Calculated properties

With r²SCAN, we obtain for LiRhSi2O6 (C2/c, monoclinic) a total magnetic moment of 0.00 μB/formula unit.
With PBE, we obtain for Gd3TiC (Pm-3m, cubic) (remark: another spin order may be lower) a total magnetic moment of 25.38 μB/formula unit.
Calculations on YB3O6 (Ibam, orthorhombic) with r²SCAN yield a total magnetic moment of 0.00 μB/formula unit.
With r²SCAN, we obtain for ThRu2Al (Fm-3m, cubic) a total magnetic moment of 0.00 μB/formula unit.
With r²SCAN+rVV10, we obtain for AgIn2Se4 (I-4, tetragonal) a total magnetic moment of 0.00 μB/formula unit.
Calculations on Hf2Pd2Au (I4/mmm, tetragonal) with r²SCAN yield a total magnetic moment of 0.00 μB/formula unit.
Calculations on NaLi10Ca4NbSi4S20 (I-42m, tetragonal) with r²SCAN+rVV10 yield a total magnetic moment of 0.00 μB/formula unit.
Calculations on BaTiN2 (I-42d, tetragonal) with HSEsol yield a total magnetic moment of 0.00 μB/formula unit.
With r²SCAN, we obtain for YTe2 (C2/m, monoclinic) a total magnetic moment of 0.00 μB/formula unit.
Calculations on Nb2CrMn3Ir6 (C2/m) with r²SCAN (remark: doubtful: it relaxed to a cell whose proportions differ from the given one's by over 8%; another spin order may be lower) yield a total magnetic moment of 15.08 μB/formula unit.
Calculations on (H3O)Cl3·H2O (Cm) with r²SCAN yield a total magnetic moment of 0.00 μB/formula unit.
Calculations on Cr3FeAl4 (P4/mmm) with HSE06 (remark: not the ground state) yield a total magnetic moment of 12.80 μB/formula unit.
Calculations on TaMo (Cmmm) with r²SCAN yield a total magnetic moment of 0.00 μB/formula unit.
With PBEsol, we obtain for sudburyite (PdSb) (P63/mmc) a total magnetic moment of 0.00 μB/formula unit.
Calculations on Cs2AgF4 (Cmce, orthorhombic) with vdW-DF2 yield a total magnetic moment of 1.00 μB/formula unit.
Calculations on ZrVGe (I4/mmm, tetragonal) with r²SCAN yield a total magnetic moment of 0.00 μB/formula unit.
Calculations on AgCu2ZrCl8 (P-1) with r²SCAN+rVV10 yield a total magnetic moment of 0.00 μB/formula unit.
With PBEsol, we obtain for FePd4Pt4 (C2/m, monoclinic) (remark: another spin order may be lower) a total magnetic moment of 4.80 μB/formula unit.
Calculations on BaCuAs (P6_3/mmc, hexagonal) with r²SCAN yield a total magnetic moment of 0.00 μB/formula unit.
Calculations on Gd2VO5 (P21/m) with r²SCAN+U yield a total magnetic moment of 0.00 μB/formula unit.
With HSE06+D3, we obtain for KC2N3 (P2/c, monoclinic) a total magnetic moment of 0.00 μB/formula unit.
With r²SCAN, we obtain for Ba2ThGeO6 (Fm-3m, cubic) a total magnetic moment of 0.00 μB/formula unit.
With r²SCAN+rVV10, we obtain for Nb3InBi (I4/mmm) a total magnetic moment of 0.00 μB/formula unit.
With SCAN, we obtain for Sr2CrReO6 (Fm-3m, cubic) (remark: doubtful) a total magnetic moment of 1.0 μB/formula unit.
With r²SCAN, we obtain for Lu2YS4 (Cmmm, orthorhombic) a total magnetic moment of 0.00 μB/formula unit.
Calculations on Hf2N2S (P-3m1) with r²SCAN yield a total magnetic moment of 0.00 μB/formula unit.
With r²SCAN+U, we obtain for inverse spinel CuGa2O4 (Imma, orthorhombic) a total magnetic moment of 0.00 μB/formula unit.
With r²SCAN, we obtain for La2GeRuO8 (C2, monoclinic) a total magnetic moment of 0.00 μB/formula unit.
Calculations on AgPb4O4Cl (P4/n, tetragonal) with r²SCAN+rVV10 yield a total magnetic moment of 0.00 μB/formula unit.
With SCAN, we obtain for LaCrGa3 (Pm-3m, cubic) a total magnetic moment of 1.05 μB/formula unit.
With PBEsol, we obtain for Ta5N6 (P6_3/mcm, hexagonal) a total magnetic moment of 0.00 μB/formula unit.
With HSE06, we obtain for YBi3O6 (R-3, rhombohedral) a total magnetic moment of 0.00 μB/formula unit.